DFT results

Calculations on Cr2CuNi [No. 123] with HSE03 yield a magnetic moment of 0.06 μB/formula unit.
Calculations on Ag3AlGe2 [No. 51] with r²SCAN yield a total magnetic moment of 0.00 μB per formula unit.
With SCAN+rVV10, we obtain for BiO3V [No. 221] (remark: not the ground state) a magnetic moment per formula unit of 1.79 μB.
Calculations on AuHfO5Ti [No. 60] with r2SCAN+U yield a net magnetic moment per f.u. of 0.00 Bohr magnetons.
With r²SCAN, we obtain for C4Ca3Rh [No. 12] a magnetic moment of 0.00 μB/formula unit.
Calculations on Cl3LuO3Sc2 [No. 59] with r2SCAN+rVV10 yield a total spin moment of 0.00 μB/formula unit.
Calculations on Cs3P7 [No. 8] with r2SCAN+rVV10 yield a magnetic moment per formula unit of 0.00 μB.
Calculations on Cs3Rb3MnCl8 [R-3m] with r2SCAN+U+rVV10 yield a net moment of 5.00 μB/formula unit.
Calculations on V2P2O7 [C2/m] with r2SCAN+rVV10 yield a magnetic moment of 0.00 μB/formula unit.
With r²SCAN, we obtain for Ca2ZnBi2 [Pmma] a magnetic moment of 0.00 μB/formula unit.
Calculations on O8Rb2V3 [No. 100] with r2SCAN+U (remark: the magnetic order is undecided) yield a total spin moment of 1.00 μB per formula unit.
Calculations on FeGeLiMn [No. 216] with PBE yield a magnetic moment per formula unit of 0.00 μB.
With HSE06, we obtain for Ga3O7P [No. 160] a magnetic moment of 0.00 μB/formula unit.
Calculations on FeMnNi3Pd3 [No. 10] with PBEsol (remark: another spin order may be lower) yield a total magnetic moment per formula unit of 9.46 μB.
Calculations on Fe2CoNi [P2/m] with PBEsol yield a net magnetic moment of 7.45 μB/formula unit.
With rev-vdW-DF2, we obtain for BaZnF4 [Cmc21] a magnetic moment of 0.00 μB per formula unit.